First-principles data

Calculations on Y<sub>4</sub>SnAsSe<sub>2</sub> (P2/m) with r2SCAN+rVV10 yield a CIELAB lightness of 63, an a* value of 1, a CIELAB b* (+ yellow, − blue) of -3 and a C* value in CIELAB color space of 3.
Calculations on Zr<sub>3</sub>Pd<sub>3</sub>ZnIn<sub>2</sub> (Amm2) with DFT (r2SCAN) yield a CIELAB lightness of 80, an a* value of -1, a CIELAB b* (+ yellow, − blue) of 5 and a C* value in CIELAB color space of 5.
Calculations on PuRh<sub>3</sub> (Pm-3m) with DFT (r2SCAN) yield a CIELAB lightness of 82, an a* value of 3, a CIELAB b* (+ yellow, − blue) of 0.00 and a C* value in CIELAB color space of 3.
With DFT (r2SCAN), we obtain for Sr<sub>7</sub>Sn<sub>3</sub>N<sub>2</sub> (Cmmm) a CIELAB lightness of 68, an a* value of -1, a CIELAB b* (+ yellow, − blue) of 1 and a C* value in CIELAB color space of 2.
With r2SCAN+rVV10, we obtain for AuSbSe (Pmn21) a CIELAB lightness of 76, an a* value of 1, a CIELAB b* (+ yellow, − blue) of 3 and a C* value in CIELAB color space of 3.
With DFT (r2SCAN), we obtain for CaY<sub>4</sub>Ag<sub>5</sub> (P4/mmm) a CIELAB lightness of 71, an a* value of 10, a CIELAB b* (+ yellow, − blue) of 8 and a C* value in CIELAB color space of 13.
With DFT (r2SCAN), we obtain for Pd<sub>6</sub>AgZn<sub>2</sub> (Fmmm) a CIELAB lightness of 81, an a* value of 0.00, a CIELAB b* (+ yellow, − blue) of 6 and a C* value in CIELAB color space of 6.
Calculations on NiRh<sub>5</sub>Al<sub>4</sub> (P4/mmm) with DFT (r2SCAN) yield a CIELAB lightness of 79, an a* value of 1, a CIELAB b* (+ yellow, − blue) of 2 and a C* value in CIELAB color space of 2.
With DFT (r2SCAN), we obtain for Nb<sub>9</sub>Ni<sub>4</sub>Si (I4/mcm) a CIELAB lightness of 83, an a* value of 1, a CIELAB b* (+ yellow, − blue) of 1 and a C* value in CIELAB color space of 2.
With DFT (r2SCAN), we obtain for Sc<sub>3</sub>Pd<sub>4</sub>Al (I4/mmm) a CIELAB lightness of 68, an a* value of 14, a CIELAB b* (+ yellow, − blue) of 14 and a C* value in CIELAB color space of 19.
With DFT (r2SCAN), we obtain for ThInH (Cmcm) a CIELAB lightness of 78, an a* value of -2, a CIELAB b* (+ yellow, − blue) of 0.00 and a C* value in CIELAB color space of 2.
Calculations on Sr3LaAl8 (P3m1) with DFT (r2SCAN) yield a CIELAB lightness of 81, an a* value of 0.00, a CIELAB b* (+ yellow, − blue) of 0.00 and a C* value in CIELAB color space of 1.
Calculations on SrPd<sub>3</sub>Si (P4/nmm) with DFT (r2SCAN) yield a CIELAB lightness of 80, an a* value of -3, a CIELAB b* (+ yellow, − blue) of 9 and a C* value in CIELAB color space of 10.
With DFT (r2SCAN), we obtain for Y<sub>5</sub>NS<sub>5</sub> (C2/m) a CIELAB lightness of 33, an a* value of 13, a CIELAB b* (+ yellow, − blue) of -17 and a C* value in CIELAB color space of 21.
Calculations on PdBe<sub>4</sub>Al (F-43m) with DFT (r2SCAN) yield a CIELAB lightness of 70, an a* value of -2, a CIELAB b* (+ yellow, − blue) of -4 and a C* value in CIELAB color space of 5.
Calculations on ZrNb<sub>5</sub>C<sub>5</sub> (C2/m) with DFT (r2SCAN) yield a CIELAB lightness of 77, an a* value of -1, a CIELAB b* (+ yellow, − blue) of 6 and a C* value in CIELAB color space of 6.